Computed values

Within r2SCAN meta-GGA, the W host with Ta solute at T = 650 K is found to have a ΔG_seg (bulk → GB) of -0.150 eV, a minimum segregation energy of -0.241 eV and a misfit volume ΔV of 1.650 Å^3.